Simulation summary

r²SCAN gives tetragonal CaCu2SnS4 [I-42m, #121] (remark: signs depend on the cell's orientation) a piezoelectric constant d14 of -20.8 pC/N and a piezoelectric constant d36 of -16.3 pC/N. r²SCAN predicts that tetragonal germanium (Ge) [P43212, #96] (remark: signs depend on the cell's orientation) has a piezoelectric constant d14 of -3.6 pC/N. r2SCAN+rVV10 and r2SCAN gives rhombohedral CdInPS [R3m, #160] (remark: signs depend on the cell's orientation) a piezoelectric constant d15 of -3.4 pC/N, a piezoelectric constant d22 of -1.9 pC/N, a piezoelectric constant d31 of -1.5 pC/N and a piezoelectric constant d33 of 3.6 pC/N. r²SCAN gives triclinic Ba2Ti11O24 [P1, #1] (remark: signs depend on the cell's orientation) a piezoelectric constant d11 of -0.5 pC/N, a piezoelectric constant d12 of 0.6 pC/N, a piezoelectric constant d13 of -0.9 pC/N, a piezoelectric constant d14 of -7.1 pC/N, a piezoelectric constant d15 of -4.9 pC/N and a piezoelectric constant d16 of 6.9 pC/N. r2SCAN+rVV10 and r2SCAN predicts that CaGeSe2 [Pm] (remark: signs depend on the cell's orientation) has a piezoelectric constant d31 of 0.8 pC/N, a piezoelectric constant d32 of 3.5 pC/N, a piezoelectric constant d33 of 2.1 pC/N and a piezoelectric constant d35 of 2.2 pC/N. r²SCAN predicts that monoclinic CdGeAsP [Cc, #9] (remark: signs depend on the cell's orientation) has a piezoelectric constant d31 of 1.5 pC/N, a piezoelectric constant d32 of -1.5 pC/N, a piezoelectric constant d33 of 0.0 pC/N and a piezoelectric constant d35 of 0.1 pC/N. r²SCAN gives Li2BeSiO4 [Pc] (remark: signs depend on the cell's orientation) a piezoelectric constant d31 of 0.6 pC/N, a piezoelectric constant d32 of -0.7 pC/N, a piezoelectric constant d33 of 0.1 pC/N and a piezoelectric constant d35 of -2.3 pC/N. r2SCAN+rVV10 and r2SCAN gives CdAlAsSe [R3m] (remark: signs depend on the cell's orientation) a piezoelectric constant d15 of -1.6 pC/N, a piezoelectric constant d22 of -0.9 pC/N, a piezoelectric constant d31 of -0.9 pC/N and a piezoelectric constant d33 of 2.4 pC/N. r²SCAN gives triclinic BaYMgNbO6 [P1, #1] (remark: signs depend on the cell's orientation) a piezoelectric constant d11 of -0.5 pC/N, a piezoelectric constant d12 of -0.1 pC/N, a piezoelectric constant d13 of -0.2 pC/N, a piezoelectric constant d14 of 0.8 pC/N, a piezoelectric constant d15 of 0.7 pC/N and a piezoelectric constant d16 of -1.3 pC/N. r2SCAN+rVV10 and r2SCAN gives monoclinic Mg2TeSe [Cm, #8] (remark: signs depend on the cell's orientation) a piezoelectric constant d11 of 5.0 pC/N, a piezoelectric constant d12 of -1.9 pC/N, a piezoelectric constant d13 of -2.8 pC/N, a piezoelectric constant d15 of 3.6 pC/N, a piezoelectric constant d24 of -8.0 pC/N and a piezoelectric constant d26 of -3.2 pC/N.